Computed values

Q: What does DFT-r2SCAN give for Na3TlPt2Se4 (space group P21)?
A: The unit cell volume is 476.6 Å³, the number of formula units Z is 2 and the volume per atom is 23.83 Å³.

Task: estimate the rigid-ion Morse (force field) result for Sr₂TiSnO₆ (space group P4/mmm, #123).
Answer: unit cell volume 127.5 Å³ and number of formula units Z 1

Task: estimate the rVV10+SOC result for Zr₃S₂Se₄ (space group P3̄m1, #164).
Answer: unit cell volume 225.4 Å³ and number of formula units Z 1

Q: What does DFT-r2SCAN give for In₂CaGe (space group Fm3̄m, #225)?
A: The unit cell volume is 406.5 Å³, the number of atoms in the cell is 16 and the volume per atom is 25.41 Å³.

Q: What does r2SCAN+rVV10 give for Mg₃GaAlTe₄ (space group I4̄m2, #119)?
A: The unit cell volume is 1144 Å³ and the number of atoms in the cell is 36.

Q: What does MACE-MPA-0 (machine-learned potential) give for SrCaAl₂O₅ (space group Cm, #8)?
A: The unit cell volume (36 atoms) is 442.3 Å³ and the volume per atom is 12.29 Å³.

Task: estimate the BEEF-vdW result for Ca₃AuSn₂ (space group P4/mmm, #123).
Answer: unit cell volume 167.3 Å³ and number of formula units Z 1

Task: estimate the optB88-vdW result for YInSi₂O₇ (space group C2, #5).
Answer: unit cell volume (22 atoms) 280.7 Å³

Q: What does vdW-DF3-opt2 give for Ta₂Tl₂CS₂ (space group R3̄m, #166)?
A: The unit cell volume (hexagonal axes, Z = 3) is 413.9 Å³.

Task: estimate the DFT-r2SCAN result for CoFe₂Se₄ (space group I4̄, #82).
Answer: unit cell volume 326.1 Å³ and number of formula units Z 2

Task: estimate the rev-vdW-DF2 result for Sr₃ZrHfTiO₉ (space group Amm2, #38).
Answer: unit cell volume (Z = 2) 405.5 Å³

Task: estimate the DFT-r2SCAN result for LiCdInO₃ (space group Imm2, #44).
Answer: unit cell volume 141.4 Å³ and number of atoms in the cell 12